DFT results

EuNpO4 in R-3m, No. 166 by r2SCAN+U -> electrons per atom (filled shells, Eu 5d) 1.1, band centre from the Fermi level (filled shells, Eu 5d) -3.91 eV, electrons per atom (filled shells, Eu 4f) 6.3, band centre from the Fermi level (filled shells, Eu 4f) -1.47 eV, electrons per atom (filled shells, Np 6d) 1.5, band centre from the Fermi level (filled shells, Np 6d) -4.36 eV
La2NiCuC in P4/mmm by r2SCAN meta-GGA -> electrons per atom (filled shells, Cu 3d) 9.7, band centre from the Fermi level (filled shells, Cu 3d) -3.02 eV, electrons per atom (filled shells, C 2p) 3.3, band centre from the Fermi level (filled shells, C 2p) -3.23 eV
Rb4NaPa3Te8 in R-3m by r2SCAN+rVV10 -> electrons per atom (filled shells, Rb 4p) 6.0, band centre from the valence band top (filled shells, Rb 4p) -12.35 eV, electrons per atom (filled shells, Pa 6d) 2.4, electrons per atom (filled shells, Pa 5f) 1.9, band centre from the valence band top (filled shells, Pa 5f) -0.85 eV, electrons per atom (filled shells, Te 5s) 1.7
TiCuSiP in P4/nmm by r2SCAN meta-GGA -> electrons per atom (filled shells, Ti 3d) 3.1, band centre from the Fermi level (filled shells, Ti 3d) -2.59 eV, electrons per atom (filled shells, Cu 3d) 9.7, band centre from the Fermi level (filled shells, Cu 3d) -4.09 eV, electrons per atom (filled shells, Si 3p) 2.9, band centre from the Fermi level (filled shells, Si 3p) -4.43 eV
Ac3B2LiO8 in P-3m1, No. 164 by r2SCAN meta-GGA -> electrons per atom (filled shells, Ac 6d) 1.1, band centre from the valence band top (filled shells, Ac 6d) -2.47 eV, electrons per atom (filled shells, Ac 5f) 0.4, band centre from the valence band top (filled shells, Ac 5f) -2.06 eV, electrons per atom (filled shells, B 2p) 1.0, band centre from the valence band top (filled shells, B 2p) -4.28 eV
N2RhSr2 in I4/mmm, No. 139 by r2SCAN meta-GGA -> electrons per atom (filled shells, Rh 4d) 7.7, band centre from the Fermi level (filled shells, Rh 4d) -3.00 eV, electrons per atom (filled shells, N 2p) 4.4, band centre from the Fermi level (filled shells, N 2p) -3.00 eV
K3Np2HfS6 in C2/m by r2SCAN+rVV10 -> electrons per atom (filled shells, S 3p) 4.8, band centre from the Fermi level (filled shells, S 3p) -4.39 eV
AgBiS4Sn2 in P2/m, No. 10 by r2SCAN meta-GGA -> electrons per atom (filled shells, Ag 4d) 9.9, band centre from the Fermi level (filled shells, Ag 4d) -3.57 eV, electrons per atom (filled shells, Bi 6s) 1.9, band centre from the Fermi level (filled shells, Bi 6s) -11.21 eV, electrons per atom (filled shells, Bi 6p) 2.2, electrons per atom (filled shells, Sn 5s) 1.9
AsCr2Se in P-6m2, No. 187 by r2SCAN meta-GGA -> electrons per atom (filled shells, Cr 3d) 4.9, band centre from the Fermi level (filled shells, Cr 3d) -2.40 eV, electrons per atom (filled shells, As 4s) 1.6, band centre from the Fermi level (filled shells, As 4s) -11.44 eV, electrons per atom (filled shells, As 4p) 3.9, band centre from the Fermi level (filled shells, As 4p) -3.41 eV
Ta2O3(SeO3)2 in P21/c by r2SCAN meta-GGA -> electrons per atom (filled shells, Ta 5d) 2.3, band centre from the valence band top (filled shells, Ta 5d) -3.84 eV, electrons per atom (filled shells, Se 4p) 2.0, band centre from the valence band top (filled shells, Se 4p) -4.78 eV, electrons per atom (filled shells, O 2p) 4.9, band centre from the valence band top (filled shells, O 2p) -2.55 eV
BrCe4I3O4 in P4mm, No. 99 by r2SCAN+rVV10 -> electrons per atom (filled shells, Ce 5d) 1.2, band centre from the valence band top (filled shells, Ce 5d) -5.13 eV, electrons per atom (filled shells, Ce 4f) 1.2, band centre from the valence band top (filled shells, Ce 4f) -0.66 eV, electrons per atom (filled shells, O 2p) 4.7, band centre from the valence band top (filled shells, O 2p) -4.89 eV
C9H12BrN3O4S in P-1, No. 2 by r2SCAN+rVV10 -> electrons per atom (filled shells, C 2p) 2.7, band centre from the valence band top (filled shells, C 2p) -5.61 eV, electrons per atom (filled shells, H 1s) 0.7, band centre from the valence band top (filled shells, H 1s) -5.94 eV, electrons per atom (filled shells, O 2p) 4.6, band centre from the valence band top (filled shells, O 2p) -4.44 eV
AgCuO2 in C2/m by r2SCAN meta-GGA -> electrons per atom (filled shells, Ag 4d) 9.7, band centre from the Fermi level (filled shells, Ag 4d) -3.18 eV, electrons per atom (filled shells, Cu 3d) 9.1, band centre from the Fermi level (filled shells, Cu 3d) -3.52 eV, electrons per atom (filled shells, O 2p) 5.0, band centre from the Fermi level (filled shells, O 2p) -4.14 eV
K2NaSnCl5 in Cmc21 by r2SCAN+rVV10 -> electrons per atom (filled shells, K 3p) 6.0, band centre from the valence band top (filled shells, K 3p) -12.52 eV, electrons per atom (filled shells, Sn 5s) 1.9, band centre from the valence band top (filled shells, Sn 5s) -4.71 eV, electrons per atom (filled shells, Sn 5p) 1.4, electrons per atom (filled shells, Cl 3p) 5.6
Mg4PtAg2 in R-3m by r2SCAN meta-GGA -> electrons per atom (filled shells, Pt 5d) 9.5, band centre from the Fermi level (filled shells, Pt 5d) -3.18 eV, electrons per atom (filled shells, Ag 4d) 9.9, band centre from the Fermi level (filled shells, Ag 4d) -5.47 eV
CaPd3Si2 in C2/m, No. 12 by r2SCAN meta-GGA -> electrons per atom (filled shells, Pd 4d) 9.3, band centre from the Fermi level (filled shells, Pd 4d) -3.76 eV, electrons per atom (filled shells, Si 3p) 3.0, band centre from the Fermi level (filled shells, Si 3p) -3.45 eV
AsSb4Sn5 in I4/mmm, No. 139 by r2SCAN+rVV10 -> electrons per atom (filled shells, Sn 5s) 1.6, band centre from the Fermi level (filled shells, Sn 5s) -6.88 eV, electrons per atom (filled shells, Sn 5p) 2.3, electrons per atom (filled shells, Sb 5s) 1.6, band centre from the Fermi level (filled shells, Sb 5s) -9.17 eV, electrons per atom (filled shells, Sb 5p) 3.3
C9H14Cl3HgN in Ama2, No. 40 by r2SCAN+rVV10 -> electrons per atom (filled shells, N 2p) 2.6, band centre from the valence band top (filled shells, N 2p) -6.18 eV, electrons per atom (filled shells, H 1s) 0.7, band centre from the valence band top (filled shells, H 1s) -5.13 eV, electrons per atom (filled shells, Hg 5d) 10, band centre from the valence band top (filled shells, Hg 5d) -5.18 eV
AuCa2Pt in P2_1/m, No. 11 by r2SCAN meta-GGA -> electrons per atom (filled shells, Pt 5d) 9.5, band centre from the Fermi level (filled shells, Pt 5d) -2.69 eV, electrons per atom (filled shells, Au 5d) 9.8, band centre from the Fermi level (filled shells, Au 5d) -4.92 eV
Ba3Hf2O5S2 in I4/mmm, No. 139 by r2SCAN meta-GGA -> electrons per atom (filled shells, S 3p) 5.3, band centre from the valence band top (filled shells, S 3p) -1.05 eV
Y2Co3Ga9 in Cmcm by r2SCAN meta-GGA -> electrons per atom (filled shells, Ga 4p) 2.1, band centre from the Fermi level (filled shells, Ga 4p) -3.71 eV
Fe4Pd5Pt2 in C2/m, No. 12 by r2SCAN meta-GGA -> electrons per atom (filled shells, Fe 3d) 6.5, band centre from the Fermi level (filled shells, Fe 3d) -3.59 eV, electrons per atom (filled shells, Pd 4d) 9.3, band centre from the Fermi level (filled shells, Pd 4d) -3.17 eV, electrons per atom (filled shells, Pt 5d) 9.0, band centre from the Fermi level (filled shells, Pt 5d) -3.54 eV
Ni15O28 in P1, No. 1 by r2SCAN+U -> electrons per atom (filled shells, Ni 3d) 8.0, band centre from the valence band top (filled shells, Ni 3d) -4.22 eV, electrons per atom (filled shells, O 2p) 4.8, band centre from the valence band top (filled shells, O 2p) -3.79 eV
Au4Cu15Ge in P4/mmm, No. 123 by r2SCAN meta-GGA -> electrons per atom (filled shells, Cu 3d) 9.8, band centre from the Fermi level (filled shells, Cu 3d) -2.86 eV, electrons per atom (filled shells, Au 5d) 9.7, band centre from the Fermi level (filled shells, Au 5d) -5.22 eV, electrons per atom (filled shells, Ge 4s) 1.6, band centre from the Fermi level (filled shells, Ge 4s) -9.11 eV
FeO12Tc3 in R3c, No. 161 by r2SCAN meta-GGA -> electrons per atom (filled shells, Fe 3d) 5.7, band centre from the valence band top (filled shells, Fe 3d) -3.84 eV, electrons per atom (filled shells, Tc 4d) 4.2, band centre from the valence band top (filled shells, Tc 4d) -4.50 eV, electrons per atom (filled shells, O 2p) 4.6, band centre from the valence band top (filled shells, O 2p) -2.25 eV
YCo3Sn2 in P6/mmm by r2SCAN meta-GGA -> electrons per atom (filled shells, Sn 5p) 3.0, band centre from the Fermi level (filled shells, Sn 5p) -3.75 eV
AsCoCu in P4/nmm, No. 129 by r2SCAN meta-GGA -> electrons per atom (filled shells, As 4p) 3.9, band centre from the Fermi level (filled shells, As 4p) -4.82 eV
Ag2CsF8Hf in C2/m, No. 12 by r2SCAN meta-GGA -> electrons per atom (filled shells, Cs 5p) 6.0, band centre from the valence band top (filled shells, Cs 5p) -6.51 eV, electrons per atom (filled shells, Ag 4d) 9.6, band centre from the valence band top (filled shells, Ag 4d) -1.86 eV, electrons per atom (filled shells, Hf 5d) 1.4, band centre from the valence band top (filled shells, Hf 5d) -4.93 eV
AgBr6Hg2Li in R-3, No. 148 by r2SCAN+rVV10 -> electrons per atom (filled shells, Ag 4d) 9.9, band centre from the valence band top (filled shells, Ag 4d) -2.01 eV, electrons per atom (filled shells, Hg 5d) 10, band centre from the valence band top (filled shells, Hg 5d) -6.33 eV, electrons per atom (filled shells, Br 4p) 5.6, band centre from the valence band top (filled shells, Br 4p) -2.23 eV
CdCl3Cs2F in Immm, No. 71 by r2SCAN+rVV10 -> electrons per atom (filled shells, F 2p) 5.8, band centre from the valence band top (filled shells, F 2p) -1.57 eV
Cr5GaV6 in Immm, No. 71 by r2SCAN meta-GGA -> electrons per atom (filled shells, Ga 4p) 2.7, band centre from the Fermi level (filled shells, Ga 4p) -3.01 eV
La2Ni12P5 in P2_1/m, No. 11 by r2SCAN meta-GGA -> electrons per atom (filled shells, P 3p) 3.8, band centre from the Fermi level (filled shells, P 3p) -5.25 eV